Calculated properties

Compound  Symmetry  Case  Method  Remark  Result
ScAl2N3  I-4m2  -2.25% uniaxial strain along [100]  DFT (PBEsol)  without LO-TO splitting  highest Γ-point phonon frequency 761 cm-1
Mg2Zn2Al3  C2/m  -  DFT (r2SCAN)  -  zz component of the Mg electric-field-gradient tensor in its principal axis system -0.81 ×10²¹ V/m²; η of the EFG at Mg 0.30; abs(CQ) for Mg 3.89 MHz; maximum magnesium nuclear quadrupole resonance (NQR) frequency 1.15 MHz; zz component of the Zn electric-field-gradient tensor in its principal axis system -1.06 ×10²¹ V/m²; η of the EFG at Zn 0.23
BiNdBa2O6  C2/m, #12  -  r2SCAN shifted to the HSE06 gap  -  long-wavelength refractive index 2.04; ion-clamped dielectric constant 4.14; refractive index n (λ = 589 nm) 2.09; optical anisotropy Δn in the long-wavelength limit 0.023; refractive-index anisotropy at 589 nm 0.024; Abbe's number 24
InRb6As3  P2_1/m, #11  -  r2SCAN+rVV10  -  zz component of the In electric-field-gradient tensor in its principal axis system 23.8 ×10²¹ V/m²; η of the EFG at In 0.16; abs(CQ) for In 444 MHz; maximum indium nuclear quadrupole resonance (NQR) frequency 73.8 MHz
C16H11BrCl2O2  P-1, #2  -  r2SCAN+rVV10  -  density of states effective mass for electrons 5.1 m₀; effective conduction band density of states (300 K) 2.9e+20 cm⁻³; splitting between the lowest and second-lowest conduction bands 0.18 eV; hole effective mass 15 m₀; hole density-of-states effective mass 7.4 m₀; Nv at 300 K 5.1e+20 cm⁻³
Pt2SnS3Se3  P3m1, #156  -  PET-MAD-S 1.6+D3(BJ) (machine-learned potential)  -  atomic volume 21 Å3/atom
AlRuMnV  F-43m, #216  -  DFT (r2SCAN)  -  Re εr at 633 nm wavelength 13; imaginary part of the relative permittivity at 633 nm 34
Nb2Pt3S8  Pbam  -  r2SCAN shifted to the HSE06 gap  -  calculated absorption onset relative to the band gap 0.27 eV; direct absorption edge (α = 10 μm⁻¹) 1.46 eV; direct absorption coefficient at 589 nm 23 per μm; photovoltaic efficiency limit of a 0.5 μm film from direct optical transitions 23.9 %
InY4N3  P6_3/mmc, #194  -  DFT (r2SCAN)  -  atomic volume 18 Å3/atom
MoBaN3  C2/m, #12  -  DFT (r2SCAN)  -  dimensionless Fröhlich coupling strength for electrons 2.48; binding energy of the electron polaron 111 meV; Fröhlich polaron coupling constant for holes 1.77; hole polaron binding energy 83 meV; effective LO phonon energy ħω_LO 46 meV
VTaCa2O6  P2_1/c, #14  -  r2SCAN+U  -  effective electron mass at 2° to the ab-plane normal 1.2 m₀; electron effective mass me* along the b direction 1.9 m₀; effective mass of electrons at an angle of 2° to the crystallographic a axis 2.0 m₀
GaInMg2Ba(103) surface  I4mm, #107  top layer Mg, then Ga  DFT (r2SCAN)  -  workfunction 3.2 eV
GaY4SbTe2  P2/m, #10  -  r2SCAN+rVV10  -  average net Bader charge per Y atom 1.68 e; average net Bader charge per Ga atom -2.05 e; average net Bader charge per Sb atom -1.82 e; average net Bader charge per Te atom -1.43 e
BaZrO3  I4/mcm  neutral O vacancy, site 4a at 0 0 0.25, O-rich  DFT (r2SCAN)  -  ΔEf without atomic relaxation 7.05 eV; net magnetic moment change Δμ 0.0 Bohr magnetons
AuRbSeO2  C2/c, #15  -  DFT (r2SCAN)  without LO-TO splitting  highest Γ-point phonon frequency 657 cm-1
Hf3Mg4N7  R3, #146  -  DFT (r2SCAN)  -  heat of formation -1.5 eV atom⁻¹